Computed values

PET-OMAD-S (machine-learned potential) predicts that tetragonal PbC₃ (P4̄m2) has a unit cell volume of 46.86 Å³, a number of atoms in the cell of 4 and a volume per atom of 11.71 Å³. DFT (r2SCAN) gives hexagonal InTc₃Lu₂ (P6₃/mmc) a unit cell volume (Z = 2) of 225.5 Å³.